DFT results

Within r²SCAN+rVV10, monoclinic I6 Pb1 Pt1 (space group C2/m, monoclinic) is found to have a formation energy of -0.3 eV per atom.
triclinic Cr2 N7 Sr5 (space group P-1, triclinic) was studied in r2SCAN meta-GGA, where its formation energy equals -1.1 eV per atom.
Within PBEsol+D3(BJ), BiSb3Se2Te4 (space group Pm) is found to have a formation energy of -0.2 eV per atom.
trigonal Ba1 Ca2 Mg1 O8 Si2 (space group P-3m1, trigonal) was studied in DFT (PBEsol), where its formation energy equals -3.1 eV per atom.
Within r2SCAN meta-GGA, Cs2RuO4 (space group Pnma) is found to have a formation energy of -1.5 eV per atom.
Within r²SCAN+U, rhombohedral Ba4 Ni1 O6 (space group R-3c, rhombohedral) is found to have a formation energy of -2.3 eV per atom.
Within r2SCAN meta-GGA, orthorhombic Al2 O5 Sr2 (space group Ima2, orthorhombic) is found to have a formation energy of -3.2 eV per atom.
Within r2SCAN meta-GGA, orthorhombic Fe1 Ge1 O1 Se1 (space group P2_12_12_1, orthorhombic) is found to have a formation energy of -0.7 eV per atom.
Within r2SCAN meta-GGA, rhombohedral Ag2 Nb4 O11 (space group R3c, rhombohedral) is found to have a formation energy of -2.4 eV per atom.
triclinic HgC3NH4Br2 (space group P-1, triclinic) was studied in r²SCAN+rVV10, where its formation energy equals -0.2 eV per atom.
hexagonal Ca1 Co3 Ge2 (space group P6/mmm, hexagonal) was studied in r2SCAN meta-GGA, where its formation energy equals -0.2 eV per atom.
Y2MgIr3Si4 (space group P-4m2) was studied in r2SCAN meta-GGA, where its formation energy equals -0.9 eV per atom.
orthorhombic Co2 Cu2 Pt1 (space group Cmmm, orthorhombic) was studied in r2SCAN meta-GGA, where its formation energy equals -0.1 eV per atom.
rhombohedral Ba2 Mg17 (space group R-3m, rhombohedral) was studied in r2SCAN meta-GGA, where its formation energy equals -0.1 eV per atom.
Within r2SCAN meta-GGA, La4RhSi3 (space group Pmm2) is found to have a formation energy of -0.8 eV per atom.
Within r2SCAN meta-GGA, orthorhombic Cd1 Mg2 Se4 Zn1 (space group Pmn2_1, orthorhombic) is found to have a formation energy of -1.1 eV per atom.
trigonal Ca2 F12 Li2 Lu1 Nd1 (space group P3, trigonal) was studied in r²SCAN0, where its formation energy equals -4.2 eV per atom.
Within r2SCAN meta-GGA, tetragonal Ag2 Al1 La1 Mg1 (space group I-4m2, tetragonal) is found to have a formation energy of -0.3 eV per atom.
Within r2SCAN meta-GGA, hexagonal Fe3 Ga1 Nb2 (space group P6_3/mmc, hexagonal) is found to have a formation energy of -0.2 eV per atom.
Within PET-OMat-S (machine-learned potential), tetragonal Au2 Nb1 (space group I4/mmm, tetragonal) is found to have a formation energy of -0.1 eV per atom.
Within rev-vdW-DF2, orthorhombic AuI (gold monoiodide) (space group Cmcm, orthorhombic) is found to have a formation energy of 0.2 eV per atom. Experiment gives AuI (P42/ncm) a formation enthalpy of 0 eV/atom (298 K).
alpha-vanadia (space group Pmmn, orthorhombic) was studied in RPBE (remark: it relaxed far from the starting structure), where its formation energy equals -2.2 eV per atom. Measurements on it find a formation enthalpy of -1551 kJ/mol, or -2.296 eV/atom (orthorhombic, 298 K).
monoclinic Cr2 K1 La1 O8 (space group P2_1/c, monoclinic) was studied in r2SCAN meta-GGA, where its formation energy equals -2.4 eV per atom.
Within r²SCAN+rVV10, orthorhombic Bi3 Cu1 (space group Pnma, orthorhombic) is found to have a formation energy of 0.1 eV per atom.